Calculated properties

[r2SCAN] monoclinic Ni4AuN [No. 15]: imaginary part of the interband dielectric function at 3 eV = 12, imaginary part of the interband dielectric function at 5 eV = 5.3
[r2SCAN] hexagonal TbCuAl [No. 189]: imaginary part of the interband dielectric function at 3 eV = 13, imaginary part of the interband dielectric function at 5 eV = 7.1
[r2SCAN] tetragonal CaRuIrP2 [No. 119]: imaginary part of the interband dielectric function at 0.5 eV = 18, imaginary part of the interband dielectric function at 0.75 eV = 23, imaginary part of the interband dielectric function at 1 eV = 29, imaginary part of the interband dielectric function at 1.25 eV = 19, imaginary part of the interband dielectric function at 1.5 eV = 13, imaginary part of the interband dielectric function at 2 eV = 18
[r2SCAN] tetragonal Au6ZnBi [No. 123]: imaginary part of the interband dielectric function at 0.5 eV = 120, imaginary part of the interband dielectric function at 0.75 eV = 69, imaginary part of the interband dielectric function at 1 eV = 40, imaginary part of the interband dielectric function at 1.25 eV = 36, imaginary part of the interband dielectric function at 1.5 eV = 27, imaginary part of the interband dielectric function at 2 eV = 15
[r2SCAN] B2 HoRh: imaginary part of the interband dielectric function at 0.5 eV = 79, imaginary part of the interband dielectric function at 0.75 eV = 42, imaginary part of the interband dielectric function at 1 eV = 34, imaginary part of the interband dielectric function at 1.25 eV = 21, imaginary part of the interband dielectric function at 1.5 eV = 15, imaginary part of the interband dielectric function at 2 eV = 8.8
[r2SCAN] cubic Ta3Pt2N [No. 213]: imaginary part of the interband dielectric function at 3 eV = 16, imaginary part of the interband dielectric function at 5 eV = 11
[r2SCAN] Sr2Ni3GaGe4 [P-4m2]: imaginary part of the interband dielectric function at 3 eV = 9.1, imaginary part of the interband dielectric function at 5 eV = 7.7
[r2SCAN] tetragonal Y5AgZn2 [No. 140]: imaginary part of the interband dielectric function at 0.5 eV = 85, imaginary part of the interband dielectric function at 0.75 eV = 51, imaginary part of the interband dielectric function at 1 eV = 47, imaginary part of the interband dielectric function at 1.25 eV = 38, imaginary part of the interband dielectric function at 1.5 eV = 23, imaginary part of the interband dielectric function at 2 eV = 11
[r2SCAN] CaNi2Sn [P63/mmc]: imaginary part of the interband dielectric function at 0.5 eV = 9.6, imaginary part of the interband dielectric function at 0.75 eV = 4.3, imaginary part of the interband dielectric function at 1 eV = 6.3, imaginary part of the interband dielectric function at 1.25 eV = 15, imaginary part of the interband dielectric function at 1.5 eV = 11, imaginary part of the interband dielectric function at 2 eV = 9.1
[r2SCAN] ErAs [Fm-3m]: imaginary part of the interband dielectric function at 0.5 eV = 1.9, imaginary part of the interband dielectric function at 0.75 eV = 0.36, imaginary part of the interband dielectric function at 1 eV = 4.6, imaginary part of the interband dielectric function at 1.25 eV = 10, imaginary part of the interband dielectric function at 1.5 eV = 13, imaginary part of the interband dielectric function at 2 eV = 11
[r2SCAN] Nb4SiC2As [P-6m2]: imaginary part of the interband dielectric function at 3 eV = 16, imaginary part of the interband dielectric function at 5 eV = 11
[r2SCAN] tetragonal Ir8Pd [No. 139]: imaginary part of the interband dielectric function at 0.5 eV = 251, imaginary part of the interband dielectric function at 0.75 eV = 111, imaginary part of the interband dielectric function at 1 eV = 66, imaginary part of the interband dielectric function at 1.25 eV = 52, imaginary part of the interband dielectric function at 1.5 eV = 46, imaginary part of the interband dielectric function at 2 eV = 35
[r2SCAN] tetragonal Ta2Co2Pd [No. 127]: imaginary part of the interband dielectric function at 0.5 eV = 51, imaginary part of the interband dielectric function at 0.75 eV = 52, imaginary part of the interband dielectric function at 1 eV = 39, imaginary part of the interband dielectric function at 1.25 eV = 32, imaginary part of the interband dielectric function at 1.5 eV = 26, imaginary part of the interband dielectric function at 2 eV = 24
[r2SCAN] YScMgAg [P4mm]: imaginary part of the interband dielectric function at 3 eV = 8.1, imaginary part of the interband dielectric function at 5 eV = 6.1
[r2SCAN] monoclinic Pd8InSb2 [No. 12]: imaginary part of the interband dielectric function at 3 eV = 10, imaginary part of the interband dielectric function at 5 eV = 6.0
[r2SCAN] tetragonal Y2MgNi [No. 123]: imaginary part of the interband dielectric function at 3 eV = 8.6, imaginary part of the interband dielectric function at 5 eV = 6.2
[r2SCAN] tetragonal YIrP [No. 109]: imaginary part of the interband dielectric function at 3 eV = 9.5, imaginary part of the interband dielectric function at 5 eV = 8.2
[r2SCAN] Ti3Co2Ga [P4/mmm]: imaginary part of the interband dielectric function at 0.5 eV = 57, imaginary part of the interband dielectric function at 0.75 eV = 36, imaginary part of the interband dielectric function at 1 eV = 22, imaginary part of the interband dielectric function at 1.25 eV = 23, imaginary part of the interband dielectric function at 1.5 eV = 22, imaginary part of the interband dielectric function at 2 eV = 21
[r2SCAN] tetragonal ordered Mg1.5Zn0.5Pd [No. 123]: imaginary part of the interband dielectric function at 0.5 eV = 62, imaginary part of the interband dielectric function at 0.75 eV = 57, imaginary part of the interband dielectric function at 1 eV = 32, imaginary part of the interband dielectric function at 1.25 eV = 27, imaginary part of the interband dielectric function at 1.5 eV = 17, imaginary part of the interband dielectric function at 2 eV = 12
[r2SCAN] orthorhombic Ca2InSn3 [No. 65]: imaginary part of the interband dielectric function at 0.5 eV = 84, imaginary part of the interband dielectric function at 0.75 eV = 89, imaginary part of the interband dielectric function at 1 eV = 51, imaginary part of the interband dielectric function at 1.25 eV = 29, imaginary part of the interband dielectric function at 1.5 eV = 24, imaginary part of the interband dielectric function at 2 eV = 17
[r2SCAN] hexagonal Mg3FeAl9Si5 [No. 189]: imaginary part of the interband dielectric function at 3 eV = 38, imaginary part of the interband dielectric function at 5 eV = 6.5
[r2SCAN] orthorhombic Y6PdAu5 [No. 65]: imaginary part of the interband dielectric function at 0.5 eV = 56, imaginary part of the interband dielectric function at 0.75 eV = 39, imaginary part of the interband dielectric function at 1 eV = 24, imaginary part of the interband dielectric function at 1.25 eV = 10, imaginary part of the interband dielectric function at 1.5 eV = 5.1, imaginary part of the interband dielectric function at 2 eV = 4.7
[r2SCAN] monoclinic TaNb2Pd8 [No. 12]: imaginary part of the interband dielectric function at 0.5 eV = 73, imaginary part of the interband dielectric function at 0.75 eV = 46, imaginary part of the interband dielectric function at 1 eV = 37, imaginary part of the interband dielectric function at 1.25 eV = 33, imaginary part of the interband dielectric function at 1.5 eV = 28, imaginary part of the interband dielectric function at 2 eV = 27
[r2SCAN] CsCl-type GdAl [No. 221]: imaginary part of the interband dielectric function at 0.5 eV = 24, imaginary part of the interband dielectric function at 0.75 eV = 15, imaginary part of the interband dielectric function at 1 eV = 18, imaginary part of the interband dielectric function at 1.25 eV = 35, imaginary part of the interband dielectric function at 1.5 eV = 33, imaginary part of the interband dielectric function at 2 eV = 30
[r2SCAN] rhombohedral AlTeS2 [No. 166]: imaginary part of the interband dielectric function at 0.5 eV = 1.6, imaginary part of the interband dielectric function at 0.75 eV = 1.4, imaginary part of the interband dielectric function at 1 eV = 1.5, imaginary part of the interband dielectric function at 1.25 eV = 6.1, imaginary part of the interband dielectric function at 1.5 eV = 6.7, imaginary part of the interband dielectric function at 2 eV = 4.8
[r2SCAN] tetragonal RuRhPt [No. 107]: imaginary part of the interband dielectric function at 0.5 eV = 181, imaginary part of the interband dielectric function at 0.75 eV = 131, imaginary part of the interband dielectric function at 1 eV = 94, imaginary part of the interband dielectric function at 1.25 eV = 75, imaginary part of the interband dielectric function at 1.5 eV = 54, imaginary part of the interband dielectric function at 2 eV = 34
[r2SCAN] tetragonal HfMnPt6 [No. 123]: imaginary part of the interband dielectric function at 0.5 eV = 28, imaginary part of the interband dielectric function at 0.75 eV = 31, imaginary part of the interband dielectric function at 1 eV = 27, imaginary part of the interband dielectric function at 1.25 eV = 27, imaginary part of the interband dielectric function at 1.5 eV = 24, imaginary part of the interband dielectric function at 2 eV = 31
[r2SCAN] hexagonal BaPt6B2 [No. 191]: imaginary part of the interband dielectric function at 0.5 eV = 26, imaginary part of the interband dielectric function at 0.75 eV = 34, imaginary part of the interband dielectric function at 1 eV = 38, imaginary part of the interband dielectric function at 1.25 eV = 25, imaginary part of the interband dielectric function at 1.5 eV = 16, imaginary part of the interband dielectric function at 2 eV = 12
[r2SCAN] tetragonal Pt6ZnIn [No. 123]: imaginary part of the interband dielectric function at 3 eV = 14, imaginary part of the interband dielectric function at 5 eV = 6.1
[r2SCAN+rVV10] tetragonal Y5CTe4 [No. 79]: imaginary part of the interband dielectric function at 0.5 eV = 13, imaginary part of the interband dielectric function at 0.75 eV = 7.7, imaginary part of the interband dielectric function at 1 eV = 6.2, imaginary part of the interband dielectric function at 1.25 eV = 4.7, imaginary part of the interband dielectric function at 1.5 eV = 3.5, imaginary part of the interband dielectric function at 2 eV = 2.7
[r2SCAN+rVV10] monoclinic BaLa5P6 [No. 12]: imaginary part of the interband dielectric function at 0.5 eV = 5.9, imaginary part of the interband dielectric function at 0.75 eV = 4.4, imaginary part of the interband dielectric function at 1 eV = 6.3, imaginary part of the interband dielectric function at 1.25 eV = 7.0, imaginary part of the interband dielectric function at 1.5 eV = 6.8, imaginary part of the interband dielectric function at 2 eV = 5.9
[r2SCAN] HfZr2TiN [P4/mmm]: imaginary part of the interband dielectric function at 3 eV = 14, imaginary part of the interband dielectric function at 5 eV = 8.9